Computed values

orthorhombic Hf<sub>3</sub>SiN (Cmcm, No. 63); DFT-r2SCAN; unit cell volume (20 atoms): 316.4 Å³; volume per atom: 15.82 Å³
Bi3CuSiSe7 (P63); DFT-r2SCAN; conventional cell volume: 634.9 Å³; number of formula units Z: 2; volume per atom: 26.46 Å³
Pt3SSe2Te3 (Cm); r²SCAN+rVV10; unit-cell volume (18 atoms): 399.2 Å³
orthorhombic TiTaMo<sub>6</sub> (Amm2, No. 38); DFT-r2SCAN; unit-cell volume (Z = 2): 253.8 Å³
GeCN2 (P63/mmc); DFT-r2SCAN; unit-cell volume: 107.7 Å³; number of atoms in the cell: 8
InGaAlN3 (Cm); DFT (LDA); unit cell volume: 143.3 Å³; number of formula units Z: 2
rhombohedral MnFe<sub>2</sub>VSb(PO<sub>4</sub>)<sub>6</sub> (R3, No. 146); r²SCAN+U; cell volume (hexagonal axes): 1314 Å³; number of atoms in the cell: 105
tetragonal ordered GeS<sub>0.25</sub>Se<sub>0.75</sub> (P4/mmm, No. 123); DFT-r2SCAN; volume of the unit cell (8 atoms): 172.3 Å³; volume per atom: 21.54 Å³
cubic Mg<sub>2</sub>RuH<sub>6</sub> (Fm-3m, No. 225); r²SCAN+rVV10; unit cell volume (36 atoms): 285.8 Å³
ZrICl (C2/m); PET-OMAD-S+D3(BJ) (machine-learned potential); cell volume: 291.6 Å³; number of atoms in the cell: 12
La3ZnAg2 (P-3m1); PET-OMAD-S (machine-learned potential); cell volume V (6 atoms): 157.2 Å³
tetragonal MnNiGe<sub>4</sub> (P4/mmm, No. 123); BEEF-vdW; cell volume V (Z = 1): 98.42 Å³